Task: estimate the r2SCAN+rVV10 result for amorphous Hf-Al-Zr-O (cation ratio Hf:Al:Zr = 71:19:10) (remark: a learned potential made the glass; this method failed its lab check; its conductivities tend to be low).
Answer: Allen–Feldman (AF) thermal conductivity at room temperature 0.844 W/m·K and 300 K thermal diffusivity 0.335 mm²/s

Q: What does r2SCAN+rVV10 give for amorphous Si0.893C0.107:H (25 at.% H, ρ = 2.216 g/cm³) (remark: a learned potential made the glass; the alloy has partly unmixed; this method failed its lab check; its conductivities tend to be low)?
A: The Allen–Feldman (AF) thermal conductivity at room temperature is 0.632 W/m·K and the 300 K thermal diffusivity is 0.351 mm²/s.

Task: estimate the r2SCAN+rVV10 result for amorphous In39Sn38Ga23 oxide (remark: a learned potential made the glass; this method failed its lab check; its conductivities tend to be low).
Answer: Allen–Feldman (AF) thermal conductivity at room temperature 0.806 W/m·K and 300 K thermal diffusivity 0.322 mm²/s

Task: estimate the r2SCAN+rVV10 result for amorphous Ge26Te67Se7 (remark: a learned potential made the glass; this method failed its lab check; its conductivities tend to be low).
Answer: Allen–Feldman (AF) thermal conductivity at room temperature 0.127 W/m·K and 300 K thermal diffusivity 0.108 mm²/s

Task: estimate the r2SCAN+rVV10 result for amorphous (Zr0.42Te0.58)O2 (remark: a learned potential made the glass; this method failed its lab check; its conductivities tend to be low).
Answer: Allen–Feldman (AF) thermal conductivity at room temperature 0.585 W/m·K and 300 K thermal diffusivity 0.278 mm²/s

Task: estimate the r2SCAN+rVV10 result for amorphous La41.5O50.9N7.6 (remark: a learned potential made the glass; this method failed its lab check; its conductivities tend to be low).
Answer: Allen–Feldman (AF) thermal conductivity at room temperature 0.706 W/m·K and 300 K thermal diffusivity 0.354 mm²/s

Q: What does r2SCAN+rVV10 give for amorphous Si-La-Ti-O (cation ratio Si:La:Ti = 56:36:8) (remark: a learned potential made the glass; this method failed its lab check; its conductivities tend to be low)?
A: The Allen–Feldman (AF) thermal conductivity at room temperature is 0.644 W/m·K and the 300 K thermal diffusivity is 0.324 mm²/s.

Q: What does r2SCAN+rVV10 give for amorphous Zn-Al-Si-Sn-O (cation ratio Zn:Al:Si:Sn = 57:18:18:7) (remark: a learned potential made the glass; this method failed its lab check; its conductivities tend to be low)?
A: The Allen–Feldman (AF) thermal conductivity at room temperature is 0.754 W/m·K and the 300 K thermal diffusivity is 0.299 mm²/s.

Task: estimate the r2SCAN+rVV10 result for amorphous Si43N31H26 at 2.495 g/cm³ (remark: a learned potential made the glass; this method failed its lab check; its conductivities tend to be low).
Answer: Allen–Feldman (AF) thermal conductivity at room temperature 0.873 W/m·K and 300 K thermal diffusivity 0.441 mm²/s

Q: What does r2SCAN+rVV10 give for amorphous Si37.6Al4.7O8.7N49.1 (remark: a learned potential made the glass; this method failed its lab check; its conductivities tend to be low)?
A: The Allen–Feldman (AF) thermal conductivity at room temperature is 1.40 W/m·K and the 300 K thermal diffusivity is 0.671 mm²/s.

Task: estimate the r2SCAN+rVV10 result for amorphous Nb-Hf-La-O (cation ratio Nb:Hf:La = 50:25:25) (remark: a learned potential made the glass; this method failed its lab check; its conductivities tend to be low).
Answer: Allen–Feldman (AF) thermal conductivity at room temperature 0.723 W/m·K and 300 K thermal diffusivity 0.319 mm²/s

Q: What does r2SCAN+rVV10 give for amorphous Hf63La37 oxide (remark: a learned potential made the glass; this method failed its lab check; its conductivities tend to be low)?
A: The Allen–Feldman (AF) thermal conductivity at room temperature is 0.782 W/m·K and the 300 K thermal diffusivity is 0.333 mm²/s.

Q: What does r2SCAN+rVV10 give for amorphous Ta-La-Hf-O (cation ratio Ta:La:Hf = 37:36:27) (remark: a learned potential made the glass; this method failed its lab check; its conductivities tend to be low)?
A: The Allen–Feldman (AF) thermal conductivity at room temperature is 0.711 W/m·K and the 300 K thermal diffusivity is 0.312 mm²/s.

Task: estimate the r2SCAN+rVV10 result for amorphous Si28.8Al13O20.4N37.8 (remark: a learned potential made the glass; this method failed its lab check; its conductivities tend to be low).
Answer: Allen–Feldman (AF) thermal conductivity at room temperature 1.33 W/m·K and 300 K thermal diffusivity 0.619 mm²/s

Task: estimate the r2SCAN+rVV10 result for amorphous Zn-Mg-Ga-W-O (cation ratio Zn:Mg:Ga:W = 65:21:7:7) (remark: a learned potential made the glass; this method failed its lab check; its conductivities tend to be low).
Answer: Allen–Feldman (AF) thermal conductivity at room temperature 0.761 W/m·K and 300 K thermal diffusivity 0.283 mm²/s